1. Fe3PdP8 (P2/m, No. 10): DFT-r2SCAN magnetic polarization J 0.072 T, spin polarization at the Fermi level 50 %
2. BiPTe2I2 (Pm, No. 6): AFQMC E_coh per atom 2.423 eV atom⁻¹
3. Pd(111) on Pd2Si(11−21) (Fe2P structure): r²SCAN+rVV10 (remark: this method failed its lab check) W_sep 3.82 J m-2, adhesion work (no more than twice the surface energy of the metal) 3.78 J m-2, contact angle 0 deg
4. Co2HfSi2 (I4/mmm, No. 139), biaxially strained by -0.75% in the (100) plane: DFT-HSE06 calculated VBM–CBM gap 0.00 eV
5. Ba3Ag3Al8 (Immm, No. 71): DFT-r2SCAN Ag–Al nearest-neighbor distance 2.60 Å, distance between nearest aluminum atoms 2.65 Å, Ba–Ag nearest-neighbor distance 3.46 Å, distance between nearest barium atoms 3.83 Å
6. (114) Nb3Be3Ga2 surface (Cmcm, No. 63): DFT-r2SCAN electron work function 4.57 eV
7. Rb2NaTl3Cl6 (C2/m): DFT-r2SCAN electronic band gap at the r2SCAN level without SOC 3.95 eV
8. GaIrS3 (P21/m, No. 11): r²SCAN+rVV10 effective mass of holes at 14° to the a-axis 1.0 m0, hole effective mass at 14° from the normal to the ab plane 1.4 m0, hole effective mass along [010] 1.6 m0
9. NbW5 (Cmmm): DFT-r2SCAN g(EF) 0.37 per eV per atom
10. Ba3BiRh2O9 (P-3m1, No. 164): DFT-r2SCAN m(Rh) 0.76 μB
11. antiperovskite Er3TlC: DFT-PBEsol modulus of rigidity (G) 73 GPa, elastic modulus (E) 173 GPa
12. PbZr(PO4)2 (C2/m, No. 12): DFT-r2SCAN VB1–VB2 splitting 0.00 eV
13. Cs2PtC2 (P-3m1, No. 164), Al_{C} center, under the most favorable growth conditions for the defect: r²SCAN with HSE06 band edges formation energy E_f of the defect with charge +1 for a Fermi level at the top of the valence band 4.25 eV, formation energy E_f of the defect with charge 0 for a Fermi level at the top of the valence band 4.53 eV, formation energy E_f of the defect with charge -1 for a Fermi level at the top of the valence band 5.86 eV
14. CsZnAuTe2 (Cmme, No. 67): an optimally tuned hybrid (PBE-based, with a spin-orbit correction) calculated optimally tuned hybrid-functional separation between the lowest direct gap and the fundamental gap 0.50 eV
15. ScSCl (R3m, No. 160): HSE06+D3 V/N 29.5 Å³ per atom
16. CuGe2SiP4 (I-42m): DFT-r2SCAN calculated VBM–CBM gap 0.00 eV